Computed values

Be–O in 10 nm of Ga18In18N36 was studied in VASP (PBE+U), where its level position in the gap, Et − E_VBM equals 0.1275 eV.
CsFeSe2 (Ima2) was studied in r2SCAN, where its maximum local magnetic moment equals 3.42 μB, its net magnetization equals 0.00 T and its E(lowest non-FM order) − E(FM) equals -499 meV per magnetic atom.
Within r2SCAN, Th3P2 (I4_1/amd) is found to have a crystallographic density Dx of 8.80 g/cm3, an energy of cohesion of 6.13 eV/atom and a total density of states (TDOS) at EF of 0.869 per eV per atom.
Hf2Ga (I4/mcm) was studied in PBEsol, where its B0 equals 128 GPa.
Li2GeSeS2 (Cmc2_1) was studied in HSE06, where its calculated Eg equals 3.22 eV.
Cs2CaTe2 (Ibam) was studied in r2SCAN, where its electronic dielectric permittivity εel (r2SCAN meta-GGA) equals 3.69.
Be (P6_3/mmc) (under 2.5 GPa pressure) was studied in PBEsol, where its wavenumber of the lowest-lying optical phonon at the Brillouin zone centre (negative if imaginary) equals 476.6 1/cm, its c-axis resistivity due to electron-phonon scattering at 300 K equals 4.010 μΩ-cm and its electron-phonon coupling strength λ equals 0.161. Experimentally, Be (P63/mmc) at ambient pressure has a resistivity of 3.58 μΩ cm (single crystal, along c, at standard temperature) and an electron–phonon coupling constant of 0.23 (by McMillan's formula, from Tc and Debye temperature, mu* = 0.1).
TiSi3O8 (C2/m) was studied in PBE (remark: without LO-TO splitting), where its highest phonon wavenumber at q = 0 (without LO–TO splitting) equals 862 1/cm.
Within r²SCAN+rVV10, Y2Pd3Te3 (Cc) is found to have a crystallographic density Dx of 7.19 g/cm3, an E_compound − E_competing phases of 30 meV atom⁻¹ and an energy of cohesion of 4.77 eV/atom.
Within HSE06, anatase TiO2 is found to have a calculated Eg of 3.57 eV. In the lab, it shows a band gap of 3.2 eV (anatase).
Within PET-OMAD-S (machine-learned potential), InAl2P2As (I-4m2) is found to have a B0 of 71 GPa.
Within LAK, Sc3AlO6 (R-3) is found to have a CBM effective mass of 2.60 m₀.